Simulation summary

| crystal | symmetry | system | experiment | theory | remark | result |
|---|---|---|---|---|---|---|
| Am2InSbO7 | Imma | - | - | DFT (r2SCAN) | - | shortest Sb–O distance 1.98 Å; shortest In–O distance 2.15 Å; shortest Am–O distance 2.26 Å |
| ReFrF6 | R-3m | - | - | DFT (r2SCAN) | - | formation energy relative to the convex hull 0.0 meV/atom; density ρ 5.50 g/cm^3; E_form (SOC) -2.629 eV/atom |
| Y3SnC | Pm-3m | - | - | PBEsol+SOC | - | superconducting transition temperature for μ* = 0.10 0.00 K; superconducting transition temperature for μ* = 0.16 0.00 K |
| PdK2S2 | Immm | - | - | DFT (r2SCAN) | - | size of the S NMR quadrupolar coupling CQ 16.0 MHz; max. NQR freq. (S) 8.15 MHz |
| C4H8Cd3N6O10S2 | P21/c | - | - | r2SCAN+rVV10 | - | EFG tensor eigenvalue Vzz for S -2.03 ×10²¹ V/m²; EFG asymmetry (S) 0.82; size of the S NMR quadrupolar coupling CQ 3.41 MHz; max. NQR freq. (S) 1.89 MHz |
| Sr3MnBr8 | C222 | - | - | r2SCAN+U+rVV10 | - | formation energy -2.0 eV/atom |
| RuGe2 | C2/m | - | - | DFT (r2SCAN) | - | EFG tensor eigenvalue Vzz for Ru 8.45 ×10²¹ V/m²; EFG asymmetry (Ru) 0.91; size of the Ru NMR quadrupolar coupling CQ 94.0 MHz; max. NQR freq. (Ru) 25.2 MHz |
| Zn2Ir4FeZr | P4/mmm | - | - | DFT (r2SCAN) | - | DOS at EF with SOC 0.21 per eV per atom; E_coh (SOC) 5.31 eV/atom |
| Tl3AsSe3 | R3m | - | band gap = 1.3 eV | PBE0 | - | theoretical minimum direct band gap 2.01 eV |
| GeTe(100) [Fm-3m] on a PbSe(100) [Fm-3m] substrate | - | - | - | r2SCAN+rVV10 | - | work of separation per unit area 0.604 J/m²; smallest cross-interface atomic separation 2.88 Å |
| GaAuSc4C2 | P-6m2 | - | - | DFT (r2SCAN) | - | absorptive part of the interband relative permittivity at 0.5 eV 42; absorptive part of the interband relative permittivity at 0.75 eV 32; absorptive part of the interband relative permittivity at 1 eV 19; absorptive part of the interband relative permittivity at 1.25 eV 17; absorptive part of the interband relative permittivity at 1.5 eV 12; absorptive part of the interband relative permittivity at 2 eV 21 |
| KICl4 (potassium tetrachloroiodate) | I4/mcm | - | - | r2SCAN+rVV10 | - | average atomic basin volume of potassium from Bader analysis 20.2 Å³; average atomic basin volume of iodine from Bader analysis 27.3 Å³; average atomic basin volume of chlorine from Bader analysis 32.0 Å³ |
| Sc2Se2S | C2/m | - | - | DFT (r2SCAN) | - | r2SCAN Eg w/o SOC 1.20 eV |
| Ti4MnIr3 | I4/mmm | - | - | DFT (r2SCAN) | - | PDOS(EF) of titanium 3d orbitals per eV per atom of Ti 0.73; PDOS(EF) of manganese 3d orbitals per eV per atom of Mn 0.52; PDOS(EF) of iridium 5d orbitals per eV per atom of Ir 0.58 |
| Sn2AgSr2 | C2/m | - | - | DFT (r2SCAN) | metallic, and in good metals electrons carry most of the heat | B/G 1.52; vl 3.67 km/s; shear wave velocity 2.17 km/s; vm 2.41 km/s; ΘD 230 K; κ_min 0.46 W m-1 K-1 |
| double perovskite barium magnesium tungstate | Fm-3m | Va_O | - | hybrid DFT (HSE06) | further charges may be stable | (+/2+) double donor level above the valence band 3.24 eV; (+/2+) double donor level below the conduction band 1.08 eV; (0/+) donor level above the valence band 3.98 eV |
| LuBrI2 | P21/m | +1.5% biaxial strain in the (010) plane | - | r2SCAN0 | - | theoretical minimum direct band gap 4.482 eV |
| Ta2Se5 | Cmmm | - | - | SCAN | - | theoretical VBM–CBM gap 0.0 eV |
| junction between AlAs and AlxGa1−xAs (x = 0.1875), (110) orientation, at the in-plane lattice constant of GaAs | - | - | - | HSE06+SOC | - | CBO (Al0.1875Ga0.8125As − AlAs) 0.036 eV; VBO (AlAs − Al0.1875Ga0.8125As) -0.470 eV; theoretical energy gap of AlAs 1.969 eV; theoretical energy gap of Al0.1875Ga0.8125As 1.534 eV |
| wurtzite-derived beta-copper gallium oxide | - | holes | - | r2SCAN+SOC | The undoped crystal's own electrons and holes change the coefficient by 10 μV/K or more up to 10²⁰ per cm³ at 600 K and up to 10²¹ at 900 K, and the second set's often at heavier doping and lower temperature too. Those values, of which some even have their sign reversed, hang on the gap, and on giving electrons and holes the same relaxation time. r2SCAN usually makes a gap too narrow. HSE06 gives these bands a gap of 1.53 eV; The holes are so heavy that they may hop rather than move in bands, which the calculation assumes | thermoelectric power (TEP) at 300 K with doping of 1e+18 per cubic centimetre 851 μV K⁻¹; thermoelectric power (TEP) at 300 K with doping of 1e+19 per cubic centimetre 659 μV K⁻¹; thermoelectric power (TEP) at 300 K with doping of 1e+20 per cubic centimetre 461 μV K⁻¹; thermoelectric power (TEP) at 300 K with doping of 1e+21 per cubic centimetre 262 μV K⁻¹ |
| Al4CaSrO8 | F-43m | - | - | rigid-ion Morse (force field) | - | lowest zone-center optical phonon frequency (negative if imaginary) -125.2 cm-1 |
| AuBiCl6 | P-1 | - | - | r2SCAN+rVV10 | - | average atomic basin volume of bismuth from Bader analysis 19.4 Å³; average atomic basin volume of gold from Bader analysis 20.9 Å³; average atomic basin volume of chlorine from Bader analysis 28.4 Å³ |
| ZnAg2O2 | P43212 | - | - | r2SCAN shifted to the HSE06 gap | - | theoretical offset of the absorption onset above the band gap 0.97 eV; photon energy hν at the 10 per micron onset of direct absorption 2.90 eV; absorption coefficient at 589 nm from direct transitions 0.59 per μm; η_max of an ideal 0.5 μm thick solar cell (direct transitions only) 12.1 % |
| TaAg2KSe4 | Ama2 | - | - | r2SCAN+rVV10 | - | electron effective mass m* 1.40 mₑ |